First-principles data

HSE gives ferroelectric orthorhombic ZrO₂ a volume of the unit cell of 135.4 Å³, a number of atoms in the cell of 12 and a volume per atom of 11.29 Å³.
PET-MAD-S 1.6 (machine-learned potential) gives Al4 La1 [I4/mmm] a cell volume V of 209.9 Å³ and a number of formula units Z of 2.
r²SCAN predicts that MnPtSb [F-43m] has a unit cell volume (12 atoms) of 239.8 Å³ and a volume per atom of 19.98 Å³.
optB86b-vdW predicts that chalcopyrite ZnGeP₂ [I4̄2d] has a conventional cell volume (16 atoms) of 321.8 Å³ and a volume per atom of 20.11 Å³.
DFT-LDA predicts that A-type Y2O3 [P-3m1] has a volume of the conventional unit cell (Z = 1) of 64.23 Å³.
optPBE-vdW predicts that Al1 Li1 Mg2 Te4 [I4̄2m] has a volume of the unit cell (16 atoms) of 522.8 Å³.
GGA-PBEsol predicts that SrCd2Sb2 [P-3m1] has a unit cell volume (Z = 1) of 148.0 Å³ and a volume per atom of 29.60 Å³.
GGA-PBEsol gives NaInSi₂O₆ clinopyroxene a conventional cell volume of 470.8 Å³ and a number of formula units Z of 4.
r²SCAN gives TiV2S4 [C2/m] a unit-cell volume (Z = 2) of 239.1 Å³.
GGA-PBEsol predicts that Cd2SeTe [P-4m2] has a cell volume (4 atoms) of 124.8 Å³.
r2SCAN+rVV10 predicts that Hg3Te2At2 [I212121] has a cell volume of 1028 Å³, a number of formula units Z of 4 and a volume per atom of 36.72 Å³.
MACE-MPA-0 (machine-learned potential) predicts that Ba3 Bi1 Na1 O6 [R3̄c] has a unit cell volume (hexagonal axes, 66 atoms) of 1194 Å³ and a volume per atom of 18.09 Å³.
DFT-LDA gives As1 Au2 Cs1 [Cmcm] a unit-cell volume (16 atoms) of 489.6 Å³ and a volume per atom of 30.60 Å³.
rev-vdW-DF2 gives C3 Ge1 Si4 [Amm2] a cell volume of 205.2 Å³, a number of formula units Z of 2 and a volume per atom of 12.83 Å³.
GGA-PBE predicts that B2 Co2 Sc1 [I4/mmm] has a cell volume V (Z = 2) of 102.1 Å³ and a volume per atom of 10.21 Å³.
r²SCAN predicts that Nb₂CSb MAX phase [P6₃/mmc] has a unit cell volume (8 atoms) of 127.7 Å³.
EAM (force field) gives Co1 Ni7 [P6̄m2] a unit cell volume of 88.00 Å³ and a number of formula units Z of 1.
GGA-PBE predicts that Co6 Dy3 In2 [Im3̄m] has a unit cell volume of 764.7 Å³ and a number of formula units Z of 4.
GGA-PBEsol predicts that Al1 Ca1 Ga1 Mg5 [C2/c] has a unit-cell volume (32 atoms) of 740.4 Å³.
GGA-PBE predicts that Mo1 O6 Rh2 [P4₂/mnm] has a unit cell volume (Z = 2) of 197.1 Å³.
optB86b-vdW predicts that orthorhombic Sb₂Se₃ [Pnma] has a unit cell volume of 549.4 Å³ and a number of atoms in the cell of 20.
GGA-PBEsol predicts that B1 Sb1 [P4₂/mnm] has a volume of the unit cell of 150.2 Å³ and a number of formula units Z of 4.
PBE+D3(BJ) predicts that Sc4SeTe5 [Cm] has a unit cell volume of 533.9 Å³ and a number of formula units Z of 2.
rev-vdW-DF2 gives bcc Fe [Im-3m] a unit cell volume (2 atoms) of 22.14 Å³.